[r²SCAN] tetragonal Na5Er4Si4O16F [I-4, No. 82], at a temperature of 300 K: phononic part of the thermal conductivity = 1.9 W m⁻¹ K⁻¹, lattice thermal conductivity without isotope scattering = 1.9 W m⁻¹ K⁻¹, κph with boundary scattering for 100 nm grains = 1.6 W m⁻¹ K⁻¹, lattice heat diffusivity = 0.74 mm²/s, volumetric specific heat at constant volume = 2.61 MJ/(m³ K), heat-capacity-weighted anharmonic linewidth-to-frequency ratio in percent = 3.4
[r²SCAN] tetragonal La5YMg4 [P4/mmm, No. 123]: distance between the nearest lanthanum and magnesium atoms = 3.44 Å, distance between the nearest lanthanum and yttrium atoms = 3.67 Å
[r²SCAN+rVV10] monoclinic Y2Sn3Te6 [C2/m, No. 12]: bulk modulus K = 42 GPa
[r²SCAN] Ta2CrB6 [P6/mmm]: formation energy = -0.6 eV per atom